Simulation summary

Formula  Space group  System  Functional  Remark  Result  expt.
Y$_5$Bi$_4$Te  Immm  -  r2SCAN+rVV10  -  reflectance (450 nm) 40 %; reflectance (550 nm) 41 %; reflectance (633 nm) 39 %; reflectance (650 nm) 39 %  -
Ca$_5$Sn$_2$Sb$_6$  Pbam  -  r2SCAN+rVV10  -  mean Bader charge (Ca) 1.41 e; mean Bader charge (Sn) 0.15 e; mean Bader charge (Sb) -1.23 e  -
BaS$_2$  I4/mcm  -  r2SCAN+rVV10  -  field gradient Vzz (Ba) -1.87 ×10²¹ V/m²; field gradient's asymmetry (Ba) 0.00; quadrupole coupling size (Ba) 10.7 MHz; highest NQR line (Ba) 5.33 MHz; field gradient Vzz (S) 26.6 ×10²¹ V/m²; field gradient's asymmetry (S) 0.02  -
amorphous Ge2Sc2O7 on Si  -  -  r2SCAN with hybrid band edges  a learned potential made the glass; this method failed its lab check  electron barrier 1.202 eV; hole barrier 3.672 eV  -
Ni$_4$Sb$_3$Te$_5$  R3  -  Eliashberg theory (on r2SCAN's linear response, with PBEsol's spin-orbit correction)  -  Sommerfeld coefficient γ in r2SCAN, with any correction for spin-orbit coupling 19.51 mJ/(mol K²); superconducting temperature by anisotropic Eliashberg theory in r2SCAN, with any correction for spin-orbit coupling 0.4 K; electron-phonon coupling λ 0.38; superconducting temperature by isotropic Eliashberg theory 0.2 K; London penetration depth without defects in r2SCAN, with any correction for spin-orbit coupling 69 nm; coherence length without defects in r2SCAN, with any correction for spin-orbit coupling 2533 nm  -
Ba2CdAsP  Cmc21  -  hybrid DFT (HSE06)  -  computed band gap 1.15 eV  -
Rb$_2$AgCdCl$_5$  Cmc2$_1$  -  r2SCAN+rVV10  -  energy above hull 25 meV/atom; cohesive energy 3.07 eV/atom; density 3.84 g/cm³  -
CaC$_2$N$_2$SeS  P$\bar{1}$  -  hybrid DFT (HSE06)  -  volume 19.0 Å³/atom  -
BaCaAg2P2  P-3m1  -  DFT (r2SCAN)  -  energy above hull 11 meV/atom; cohesive energy 3.64 eV/atom; density 5.40 g/cm³  -
Na3GaF6  R-3  Ge substituting for Ga, 1 in 4  DFT (PBEsol)  -  computed widest gap near the Fermi level 4.483 eV; computed gap between filled and empty levels 0.181 eV  -
CaNb$_3$O$_8$  Cm  -  DFT (r2SCAN)  -  mean on site force constant (Ca) 183 N/m; mean on site force constant (Nb) 442 N/m; mean on site force constant (O) 191 N/m  -
AgSbSO2F6  P21/c  -  DFT (r2SCAN)  -  distance to the next valence band 0.00 eV  -
Hf$_2$Nb$_2$C$_2$SeS  P3m1  2/2 superlattice  vdW-DF-cx  -  density of states within about 0.4 eV of the Fermi level 0.349 states/eV per atom  -
Ho2S3  Pnma  -  hybrid DFT (HSE06)  4f levels left out  computed band gap 1.35 eV  Ho2S3 (monoclinic, P21/m): band gap 2.58 eV
NiBi$_2$O$_6$  P4$_2$/mnm  ferromagnetic configuration  DFT (PBEsol)  -  density of states within about 0.4 eV of the Fermi level 0.376 states/eV per atom; spin polarisation near the Fermi level 23.99 %; largest spin moment on one atom 0.650 μB  -
SnGe$_3$C$_2$  Cm  external pressure of 8 GPa  DFT (LDA)  -  density of states within about 0.2 eV of the Fermi level 0.226 states/eV per atom  -
Cd$_2$Mg$_2$S$_3$Te  R3m  -  optB88-vdW  -  volume 27.1 Å³/atom  -
TlH$_2$PO$_4$  P2$_1$/c  -  DFT (r2SCAN)  -  field gradient Vzz (Tl) 5.17 ×10²¹ V/m²; field gradient's asymmetry (Tl) 0.43; field gradient Vzz (P) -2.47 ×10²¹ V/m²; field gradient's asymmetry (P) 0.79  -
PbCu$_2$MnCl$_8$  P$\bar{1}$  -  r2SCAN+U+rVV10  -  computed whole band gap of the insulating spin 3.65 eV  -
half-Heusler TiNiPb  -  -  DFT (LDA)  without LO-TO splitting  highest zone-center phonon 246 cm-1  -
Li4BeBr6  Cc  -  r2SCAN+rVV10  -  energy above hull 16 meV/atom; cohesive energy 3.31 eV/atom; density 3.24 g/cm³  -
D022 TaAl3  I4/mmm  -1% biaxial strain in the (001) plane  BEEF-vdW  -  lowest optical phonon at the zone centre (negative if imaginary) 159.9 cm⁻¹  -
BaInTeO$_6$  P312  -  DFT (r2SCAN)  -  computed band gap 0.00 eV  -
LaLu$_x$Sc$_{1-x}$O$_3$ (x = 0.125)  Pnma  disordered solid solution  hybrid DFT (HSE06)  -  computed band gap with spin-orbit coupling 5.60 eV; computed gap bowing 0.50 eV; bowing with spin-orbit coupling 2.53 eV  -